Calculated properties

[r²SCAN and r²SCAN+rVV10] Ag3 Nb1 Te4 in P-43m (remark: signs depend on the cell's orientation): bare electronic contribution to r41 = 0.84 pm/V
[r2SCAN] Zr2ZnB2 in Cmmm: modulus of the zinc nuclear quadrupole coupling e²Qq/h = 6.63 MHz, highest NQR transition frequency for Zn = 1.99 MHz, V_zz at the B nucleus = 0.47 ×10²¹ V/m², η_Q(B) = 0.42, modulus of the boron nuclear quadrupole coupling e²Qq/h = 0.459 MHz, highest NQR transition frequency for B = 0.236 MHz
[TM] Ag1 Mg1 Ru1 Zr1 in P4mm: density of states within about 0.2 eV of the Fermi energy = 0.546 states/eV per atom, average band velocity magnitude at E_F = 4.112 10⁵ m/s
[r2SCAN] Ga4 Pt6 Sr1 in P-6m2: real relative permittivity (n² − k²) at 633 nm = -2.1, Im(ε) at 633 nm = 20
[r²SCAN+rVV10] Ag1 Se1 Sr1 Te2 Y1 in Cmcm: stiffness coefficient c44 = 21.8 GPa, stiffness coefficient c55 = 23.8 GPa, stiffness coefficient c66 = 34.4 GPa
[HSE06] Hf2CrAuC in P4/mmm, at 4 GPa: lowest optical phonon frequency at Γ (imaginary shown as negative) = 91.55 cm^-1
[PET-MAD-S 1.6 (machine-learned potential)] Ag1 Au2 Zn1 in P4mm (remark: doubtful: it relaxed to a cell whose proportions differ from the given one's by over 8%): lowest optical phonon frequency at Γ (imaginary shown as negative) = 55.44 cm^-1
[PBEsol] ordered NaGa0.5Al0.5O2 in I-4: C33 = 69.70 GPa, C44 = 58.07 GPa, isotropic Poisson ratio (VRH) = 0.301, aggregate compressional wave velocity V_P = 5.973 km s⁻¹, transverse wave speed c_T in a polycrystalline solid = 3.185 km s⁻¹, Debye temperature from elastic constants = 455.5 K
[r²SCAN shifted to the HSE06 gap+SOC] Po2 Ra1 Sr1 in R-3m: long-wavelength refractive index = 2.60, ε_∞ = 6.74, RI at 589 nm = 3.08, Δn (long-wavelength limit) = 0.017, birefringence (λ = 589 nm) = 0.039, direct optical absorption onset E_onset at 1 μm⁻¹ = 1.61 eV
[r²SCAN+rVV10 shifted to the HSE06 gap] Bi1 Br6 In1 Tl2 in R3: calculated offset of the absorption onset above the band gap = 0.14 eV, direct optical absorption onset E_onset at 10 μm⁻¹ = 2.89 eV, coefficient of direct absorption for 589 nm light = 0.00 per μm, ideal PCE at 0.5 μm absorber thickness (direct transitions only) = 8.7 %
[SevenNet-l3i5 (machine-learned potential)] Al7 As3 Sb4 in R3m: Hill-averaged shear modulus G_H = 21.35 GPa, Young's modulus (Voigt–Reuss–Hill average) = 56.65 GPa, C11 = 82.59 GPa, C12 = 37.33 GPa, C13 = 38.81 GPa, C33 = 97.35 GPa
[r²SCAN+rVV10] C8H24MnN2Se10Sn4 in I-4: distance to the convex hull = 66 meV/atom, cohesive energy = 3.77 eV atom⁻¹, density = 3.29 g/cm³, formation energy E_f calculated with spin–orbit coupling (SOC) = -0.261 eV atom⁻¹
[r2SCAN] Sc5 Si3 in P63/mcm: temperature coefficient of resistivity at 300 K = 0.38 % per K, ρ(77 K) = 12 μΩ·cm, 8 nm wire resistivity at 300 K along the best of three axes = 120 μΩ·cm, current-weighted average electron MFP ⟨ℓ⟩ at 300 K = 3.7 nm, Drude momentum relaxation time at 300 K = 16 fs, carrier thermal conductivity at 300 K according to the Wiedemann–Franz law = 7.9 W/(m·K)
[r2SCAN] Co2 Cr1 Sb2 Sc1 in Pmn21: mean atoms-in-molecules (AIM) charge on Sc = 1.52 e, mean atoms-in-molecules (AIM) charge on Cr = 0.81 e, mean atoms-in-molecules (AIM) charge on Co = -0.65 e, mean atoms-in-molecules (AIM) charge on Sb = -0.51 e
[r²SCAN+rVV10] Au1 Sb5 Sn4 in I4/mmm (remark: metallic, and in good metals electrons carry most of the heat): ratio of bulk modulus to shear modulus = 2.40, P-wave velocity V_P = 3.59 km s⁻¹, transverse wave speed c_T = 1.86 km s⁻¹, Debye sound velocity v_D = 2.08 km s⁻¹, Debye temperature T_D = 206 K, theoretical minimum κ_L = 0.45 W/(m·K)
[r2SCAN] Ba1 Fe2 P2 in I4/mmm: bulk elastic modulus = 63 GPa